Computed values

## AlZr2C MAX phase
vdW-DF3-opt1 results
unit cell volume: 137.5 Å³
number of formula units Z: 2

## HfCu2As2 (#164)
r²SCAN results
unit cell volume (Z = 1): 84.65 Å³
volume per atom: 16.93 Å³

## Sn2Ge3C (#156)
r2SCAN+SOC results
unit cell volume: 134.6 Å³
number of formula units Z: 1

## Li3H2F (#164)
PET-MAD-S 1.6 (machine-learned potential) results
unit cell volume (6 atoms): 48.27 Å³
volume per atom: 8.044 Å³

## IrLa (#12)
HSE06 results
unit cell volume (8 atoms): 246.1 Å³

## AlB5P6 (#8)
GFN1-xTB (tight binding) results
unit cell volume (Z = 2): 322.9 Å³
volume per atom: 13.45 Å³

## Al6Ni4NbTa (#139)
HSE06 results
unit cell volume: 319.3 Å³
number of formula units Z: 2

## PdBa4 (#43)
r²SCAN results
unit cell volume: 2171 Å³
number of atoms in the cell: 40

## WUO6 (#75)
r²SCAN results
unit cell volume (Z = 1): 125.0 Å³

## Ta2Co3Ni3Al4 (I4/mmm)
N12 results
unit cell volume (24 atoms): 292.2 Å³

## SrSiF6 (Fm-3m)
PBE0 results
unit cell volume: 553.6 Å³
number of formula units Z: 4
volume per atom: 17.30 Å³

## TlPd2Pt (#123)
optB88-vdW results
unit cell volume: 69.34 Å³
number of formula units Z: 1

## CsNaPd4As4 (C2/m)
r²SCAN results
unit cell volume: 469.2 Å³
number of formula units Z: 2
volume per atom: 23.46 Å³

## MgCu2 (Fd-3m)
PBE results
unit cell volume: 351.1 Å³
number of formula units Z: 8

## Mg5YCa2 (#139)
r²SCAN results
unit cell volume (Z = 2): 445.6 Å³

## InCa2N (#194)
r²SCAN results
unit cell volume: 184.1 Å³
number of atoms in the cell: 8
volume per atom: 23.01 Å³

## demicheleite-(I) (BiSI) (Pnma)
r2SCAN+rVV10 results
unit cell volume: 370.9 Å³
number of formula units Z: 4

## TaPtSi2 (P4/mmm)
PBE results
unit cell volume: 59.46 Å³
number of formula units Z: 1

## NiCo3Si8 (#166)
MACE-MPA-0 (machine-learned potential) results
unit cell volume (hexagonal axes, Z = 3): 469.9 Å³

## PdLiH (#123)
PET-MAD-S 1.6 (machine-learned potential) results
unit cell volume: 30.34 Å³
number of atoms in the cell: 3

## KAgO (P4/nmm)
PBEsol results
unit cell volume (Z = 2): 100.9 Å³
volume per atom: 16.81 Å³

## Zn5Cu (#155)
r2SCAN+rVV10 results
unit cell volume (hexagonal axes, Z = 3): 237.8 Å³

## Li2KSbSe3S (#8)
r²SCAN results
unit cell volume: 427.0 Å³
number of formula units Z: 2
volume per atom: 26.69 Å³

## Ga2Al3PSb4 (R3m)
SevenNet-0 (machine-learned potential) results
unit cell volume (hexagonal axes): 839.9 Å³
number of formula units Z: 3
volume per atom: 28.00 Å³

## Fe3CoPt2 (P3m1)
EAM (force field) results
unit cell volume: 75.29 Å³
number of atoms in the cell: 6
volume per atom: 12.55 Å³

## AlYLa2C (#123)
r²SCAN results
unit cell volume (Z = 1): 134.3 Å³
volume per atom: 26.86 Å³

## Sc2W2C3 (C2/m)
r²SCAN results
unit cell volume: 181.1 Å³
number of formula units Z: 2

## Ta2AlScO8 (#10)
r2SCAN+rVV10 results
unit cell volume (Z = 1): 132.0 Å³
volume per atom: 11.00 Å³

## Ag3CuV6 (#38)
PET-OMat-S (machine-learned potential) results
unit cell volume: 293.5 Å³
number of formula units Z: 2
volume per atom: 14.68 Å³

## WKO2N (#26)
r2SCAN+rVV10 results
unit cell volume: 129.7 Å³
number of atoms in the cell: 10

## Sn9Pb (#5)
PBEsol results
unit cell volume (Z = 2): 546.7 Å³
volume per atom: 27.34 Å³

## InNi2IrB (#123)
HSE06 results
unit cell volume (5 atoms): 62.74 Å³